formula	symmetry	case	theory	remark	result	lab value
InSbSTe₂	Pm	-	PET-MAD-S 1.6+D3(BJ) (machine-learned potential)	-	ΔE_f -0.38 eV/atom	-
Zn2TiO4	Pbam	-	GGA-PBEsol	-	theoretical energy gap 2.22 eV	Zn2TiO4 (cubic inverse spinel, Fd-3m): optical gap 3.56 eV (direct Tauc plot, phase assigned within multiphase powder, diffuse reflectance Tauc plot)
delafossite copper aluminum dioxide	R-3m	interstitial Al	r2SCAN with HSE06 band edges	further charges may be stable	ZPL of the conduction-band-to-defect transition (initial charge state +2) 1.79 eV; Franck-Condon shift d_FC for capture of an electron by a center of charge +2 0.35 eV; average phonon energy for electron capture in charge state +2 66 meV; lower bound on the Huang–Rhys factor S for electron capture in charge state +2 5.2; classical electron capture barrier ΔE_b (initial charge +2) 1.50 eV; vertical emission energy for radiative electron capture by the +2 state 1.44 eV	-
Ba3MgTaNbO9	P3m1	-	r²SCAN	-	shear elastic modulus 89 GPa; Young's modulus 221 GPa	-
V5RhIr4	P4/mmm	-	r2SCAN+SOC	-	orbital contribution to the Rh magnetic moment with spins oriented along the c axis 0.001 Bohr magnetons; orbital moment of Rh for a-axis magnetisation 0.007 Bohr magnetons	-
C2H6OS	P21/c	-	r2SCAN+rVV10	-	3p orbital population per S atom (occupied states) 2.7; occupied S 3p band centre relative to the VBM -4.49 eV	-
Au₂Sb₃Xe₂F₁₉	P-1	(01-1) surface plane, outermost layer a half-occupied layer of F, subsurface F, a half-occupied layer of F and Sb	r2SCAN+rVV10	-	surface energy γ 0.15 J m⁻²	-
HfMo₂Be₉	R-3m	-	r²SCAN	-	absolute value of the nuclear quadrupole coupling constant of molybdenum 2.18 MHz; highest zero-field quadrupole resonance frequency of the Mo nuclei 0.653 MHz	-
amorphous Al93Hf7 oxide	-	-	r2SCAN+rVV10	a learned potential made the glass	harmonic specific heat at 100 K 0.190 J/g·K; harmonic specific heat at 150 K 0.335 J/g·K; harmonic specific heat at 200 K 0.466 J/g·K; harmonic specific heat at 250 K 0.573 J/g·K; harmonic specific heat at 300 K 0.658 J/g·K; harmonic specific heat at 400 K 0.775 J/g·K	-
YAu3Al3	P21/m	-	r²SCAN	metallic, and in good metals electrons carry most of the heat	bulk modulus divided by modulus of rigidity 2.65; longitudinal wave speed c_L 4.10 km s⁻¹; transverse sound velocity 2.05 km s⁻¹; mean sound velocity v_m 2.30 km s⁻¹; Debye temperature (Θ_D) 258 K; glass limit of κ_lat 0.65 W m⁻¹ K⁻¹	-
CaPdTeO₆	P-31c	(0001) surface plane, outermost layer a half-occupied layer of Ca, subsurface 3 O	r²SCAN	-	surface energy γ 0.97 J m⁻²	-
RbCuNpSe₃	Cmcm	-	r2SCAN+rVV10	-	magnitude of the Np spin magnetic moment with spin-orbit coupling 2.90 Bohr magnetons	-
C₂H₆Hg₂O₆S₂	C2/c	at 6 GPa	r2SCAN+D4	-	theoretical min. direct gap 3.322 eV	-
AgAuNb₄Br₄F₂₄	P-1	-	rev-vdW-DF2	-	ΔE_f -2.45 eV/atom	-
W2VSi2Ge	Cmmm	-	HSE	-	theoretical energy gap 0.00 eV	-
trirutile magnesium ditantalate	-	vacancy on the Ta sublattice, in the growth that favours it most	r2SCAN with HSE06 band edges	-	defect formation energy at the valence band maximum (q = 0) 7.68 eV; defect formation energy at the valence band maximum (q = -1) 9.26 eV; defect formation energy at the valence band maximum (q = -2) 10.96 eV; defect formation energy at the valence band maximum (q = -3) 12.77 eV; defect formation energy at the valence band maximum (q = -4) 13.77 eV	-
mullite-type Al₅O₆(BO₃)	-	at 300 K	r²SCAN	-	median free path of the heat carriers 72 nm; median velocity of the phonons responsible for heat conduction 5.0 km s⁻¹; median relaxation time τ of the heat carriers 13 ps	-
TbNi(SO₄)(OH)₃	Pnma	-	r2SCAN+U	-	nickel electric field gradient (V_zz) 5.74 ×10²¹ V/m²; nickel electric field gradient (EFG) asymmetry parameter 0.53; absolute value of the nuclear quadrupole coupling constant of nickel 22.5 MHz; highest zero-field quadrupole resonance frequency of the Ni nuclei 11.8 MHz; sulfur electric field gradient (V_zz) -1.02 ×10²¹ V/m²; sulfur electric field gradient (EFG) asymmetry parameter 0.37	-
La₆P₂SeS₃	C2/m	-	r2SCAN+rVV10	-	stiffness coefficient c44 81.8 GPa; stiffness coefficient c55 36.9 GPa; stiffness coefficient c66 32.0 GPa; stiffness coefficient c15 23.5 GPa; stiffness coefficient c25 -11.8 GPa; stiffness coefficient c35 -9.7 GPa	-
LaSb(100)/orthorhombic BiVO₄(010)	-	-	r2SCAN+rVV10	this method failed a lab check: work of separation	ideal work of separation (W_sep) 0.77 J m⁻²	-
Ti4VGe3	I4/mcm	-	r²SCAN	-	4p orbital population per Ge atom (occupied states) 3.2; centroid of the occupied Ge 4p PDOS (E_F = 0) -3.27 eV	-
C₁₀H₁₆BrN₃	Cc	-	r2SCAN+rVV10 shifted to the HSE06 gap	-	zero-frequency electronic refractive index 1.68; ε_∞ 2.83; index of refraction n for 589 nm light 1.71; optical anisotropy Δn in the long-wavelength limit 0.124; optical birefringence at 589 nm 0.137; V_d 32	-
junction between InₓGa₁₋ₓAs (x = 0.6875) and GaSb, pseudomorphic on In₀.₆₂₅Al₀.₃₇₅As(001)	-	-	HSE06+SOC	-	conduction band discontinuity ΔE_c (positive if higher in GaSb) 0.981 eV; valence band discontinuity ΔE_v (positive if higher in In₀.₆₈₇₅Ga₀.₃₁₂₅As) -0.757 eV; theoretical band gap of In₀.₆₈₇₅Ga₀.₃₁₂₅As 0.464 eV; theoretical band gap of GaSb 0.688 eV	-
PbVF₇	P-1	-	r2SCAN+rVV10	-	m_e* 23.00 m₀	-
C₁₆H₁₀N₂O₃	P-1	-	r2SCAN+rVV10	-	density of states effective mass for electrons 8.1 m₀; 300 K effective density of conduction-band states N_C 5.7e+20 per cm³; gap to the next-higher conduction band 0.00 eV; hole effective mass m_p* 4.4 m₀; valence band DOS mass 5.3 m₀; valence band effective density of states N_v at 300 K 3.1e+20 per cm³	-
CaLa₂Cu	P4/mmm	-	mBEEF	-	ΔE_f -0.08 eV/atom	-
Ca₄V₂O₉	P-3c1	-	r²SCAN	-	vanadium electric field gradient (V_zz) 1.29 ×10²¹ V/m²; vanadium electric field gradient (EFG) asymmetry parameter 0.00; absolute value of the nuclear quadrupole coupling constant of vanadium 1.62 MHz; highest zero-field quadrupole resonance frequency of the V nuclei 0.348 MHz	-
TiAlO₃	R3m	-	GGA-PBEsol	-	ΔE_f -2.62 eV/atom	-
amorphous Fe₀.₆₄Mo₀.₁₅B₀.₁₄Ge₀.₀₇	-	-	r²SCAN	a learned potential made the glass	density 7.964 g/cm^3; average coordination number 12.1; avg. bond length 2.558 angstrom; per-atom formation energy 0.100 eV/atom	-
KScPuCl6	P-31c	-	r2SCAN+U	-	convex hull distance ΔE_hull 18 meV atom⁻¹; density 3.20 g/cm^3	-
Al₅NPAs₃	R3m	at 6 GPa	r²SCAN	-	cell volume per atom 18.6 Å^3/atom	-
LiSnAsTe	I2₁2₁2₁	-	r2SCAN+rVV10	-	cell volume per atom 29.2 Å^3/atom	-